We ran r²SCAN+rVV10 on GaSbTe in Pnma and found that its net spin moment is 0.00 μ_B/atom.
We ran r²SCAN+U on Rb8Fe2O7 in P21/c and found that its net spin moment is 0.00 μ_B/atom.